Computed values

TiTaN (space group P3m1, no. 156), zirconium substitutional on titanium, 11.1% Zr by optPBE-vdW -> mean density of states in a window of roughly ±0.4 eV centred on EF 0.331 states/eV per atom
TiCuAl6 (space group Cmmm), neutral Cu-on-Ti antisite, 32-atom cell by HSE -> mean density of states in a window of roughly ±0.4 eV centred on EF 0.299 states/eV per atom
ScHfN (space group P3m1) by GGA-PBEsol -> mean density of states in a window of roughly ±0.4 eV centred on EF 0.705 states/eV per atom
Y₃As₂Bi (space group P3̄m1, no. 164), P-3m1 order with 33% unlike pairs by LDA -> mean density of states in a window of roughly ±0.4 eV centred on EF 0.213 states/eV per atom
Sc₃GeN₂ (space group P6₃/mmc, no. 194), at 1.5 GPa by GGA-PBEsol -> mean density of states in a window of roughly ±0.4 eV centred on EF 0.203 states/eV per atom
Ti7Ge4 (space group R-3m) by EV93 -> mean density of states in a window of roughly ±0.4 eV centred on EF 0.935 states/eV per atom
ZrTi₃Ta₄Si₄ (space group Amm2, no. 38) by r²SCAN -> mean density of states in a window of roughly ±0.4 eV centred on EF 0.535 states/eV per atom, highest phonon frequency at q = 0 for the cell used in the calculation 407.4 1/cm
Pd₁₂AuSn₃ (space group P4/mmm, no. 123) by r²SCAN -> mean density of states in a window of roughly ±0.4 eV centred on EF 0.667 states/eV per atom
Mn₄ZnGaC₂ (space group P6̄m2, no. 187) by rev-vdW-DF2 -> mean density of states in a window of roughly ±0.4 eV centred on EF 0.638 states/eV per atom, spin polarisation of the electronic states near the Fermi level -20.83 %
Bi₂O₅ (space group C2/c, no. 15), on the lattice of Sb2O5 by GGA-PBEsol -> mean density of states in a window of roughly ±0.4 eV centred on EF 0.331 states/eV per atom
Y₃NbRu₄ (space group P4/mmm, no. 123), neutral ruthenium vacancy defect (9-fold site), 32-atom cell by r²SCAN+SOC -> mean density of states in a window of roughly ±0.4 eV centred on EF 0.576 states/eV per atom
Ta₂Ru (space group P3̄m1, no. 164), titanium substitutional on tantalum (next to 5 Ru and 3 Ta), 1 in 24 by r²SCAN+SOC -> mean density of states in a window of roughly ±0.4 eV centred on EF 0.434 states/eV per atom